Simulation summary

(010)-oriented InAl<sub>2</sub>Sb<sub>3</sub> surface in Imm2, 20.0-Å-thick slab; PBEsol; surface energy γ 0.6 J m⁻²
Ba3Ge in Cmcm, (010) surface; r²SCAN+rVV10; surface energy γ 0.4 J m⁻²
(11-20)-oriented CsNaHgF<sub>6</sub> surface in P312, 5.9-Å-thick slab; PBEsol; surface energy γ 0.3 J m⁻²
Cr3(PO4)2 in P21/c, (011) surface; r²SCAN+U+rVV10; surface energy γ 0.8 J m⁻²
(100)-oriented La<sub>8</sub>Ir<sub>5</sub>Cu surface in I-4; r2SCAN; surface energy γ 0.9 J m⁻²
(10-1)-oriented Ba<sub>4</sub>GaO surface in P2<sub>1</sub>/m; r2SCAN; surface energy γ 0.3 J m⁻²
(110)-oriented GeSi<sub>2</sub>O<sub>6</sub> surface in P4<sub>3</sub>2<sub>1</sub>2; r2SCAN; surface energy γ 1.7 J m⁻²
(10-10)-oriented Sr<sub>4</sub>Ta<sub>2</sub>O<sub>9</sub> surface in P6<sub>3</sub>/m, 2 Sr (out of Sr<sub>2</sub>Ta<sub>2</sub>) termination above 2 O, O, O, 2 Ta (out of Sr<sub>2</sub>Ta<sub>2</sub>) and 2 O; r2SCAN; surface energy γ 1.0 J m⁻²
(010)-oriented CsUO<sub>2</sub>(SeO<sub>3</sub>)Cl surface in P2<sub>1</sub>/c, Cl termination above O, O, USe, 2 O and O; r2SCAN; surface energy γ 0.3 J m⁻²
(11-20)-oriented Ba<sub>2</sub>IrNiZn<sub>6</sub> surface in R-3m, 13.2-Å-thick slab; PET-OMat-S (machine-learned potential); surface energy γ 0.8 J m⁻²
(001)-oriented NbVMo<sub>3</sub> surface in Cmcm, 4.4-Å-thick slab; r2SCAN; surface energy γ 2.8 J m⁻²
(102)-oriented In<sub>2</sub>GeS surface in P-4m2; r²SCAN+rVV10; surface energy γ 0.7 J m⁻²
(011)-oriented Ca<sub>3</sub>Pd<sub>2</sub>Ga<sub>9</sub> surface in Immm; r²SCAN+rVV10; surface energy γ 1.2 J m⁻²
(100)-oriented Tm<sub>3</sub>Mg<sub>11</sub> surface in Immm; r2SCAN; surface energy γ 0.9 J m⁻²
lanthanum niobate (LaNbO<sub>4</sub>) in P2/c, (010)-oriented surface, 5.7-Å-thick slab; SevenNet-0 (machine-learned potential); surface energy γ 0.8 J m⁻²
strontium chlorovanadate (Sr<sub>5</sub>V<sub>3</sub>O<sub>12</sub>Cl) in P6<sub>3</sub>/m, (0001)-oriented surface; r2SCAN (remark: perhaps lowered by a distortion); surface energy γ 0.7 J m⁻²
(11-20)-oriented SrHfSb<sub>2</sub> surface in R-3m, 4.2-Å-thick slab; r2SCAN; surface energy γ 0.6 J m⁻²
Al2CTe in I-42d, (101) surface; r²SCAN+rVV10 (remark: may be polar); surface energy γ 1.4 J m⁻²
(11-20)-oriented Al<sub>5</sub>P<sub>2</sub>As<sub>2</sub>Sb surface in R3m, 8.0-Å-thick slab; LDA (remark: doubtful: it includes the strain energy of another functional's geometry); surface energy γ 0.8 J m⁻²
Y4ZrSi3 in P-31m, (11-22) surface; r2SCAN; surface energy γ 1.3 J m⁻²
TlCu3Al4O12 in Im-3, (310) surface; r2SCAN (remark: may be polar); surface energy γ 1.6 J m⁻²
(11-1)-oriented CsAsS surface in C2/m; r²SCAN+rVV10; surface energy γ 0.2 J m⁻²
(02-27)-oriented Ra<sub>3</sub>Lu<sub>4</sub>O<sub>9</sub> surface in R-3; r2SCAN; surface energy γ 1.0 J m⁻²
K2LiVO4 in C2/m, (111) surface; r2SCAN; surface energy γ 0.4 J m⁻²
(10-2)-oriented KMgSbTe<sub>3</sub> surface in P2<sub>1</sub>/m; r²SCAN+rVV10; surface energy γ 0.3 J m⁻²
(111)-oriented beta-osmium tetraphosphide surface in P-1, P termination above P and Os; r2SCAN; surface energy γ 1.4 J m⁻²
(001)-oriented AuHf<sub>30</sub>SnC<sub>15</sub>TeBr<sub>28</sub> surface in Cm; r2SCAN; surface energy γ 0.1 J m⁻²
(101)-oriented HfV<sub>2</sub>Ga<sub>4</sub> surface in I4/mmm, 12.0-Å-thick slab; HSE06 (remark: doubtful: it includes the strain energy of another functional's geometry); surface energy γ 1.6 J m⁻²
(010)-oriented WVO<sub>4</sub> surface in Pbcn, 11.0-Å-thick slab; WC (remark: not the ground state; doubtful: it includes the strain energy of another functional's geometry); surface energy γ 1.9 J m⁻²
(110)-oriented rock-salt thorium mononitride surface; LDA; surface energy γ 1.9 J m⁻²
Mn2FeAl in Imm2, (112) surface; r2SCAN; surface energy γ 1.9 J m⁻²
(100)-oriented Zr<sub>4</sub>BN surface in Cmmm; r2SCAN; surface energy γ 1.9 J m⁻²